{"compound": "amorphous 48.4MgO·41.8SiO2·9.9Al2O3", "method": "a learned potential", "density [g/cm³]": 2.678, "number density [atoms/nm³]": 80.083, "mean coordination of the cations": 4.395}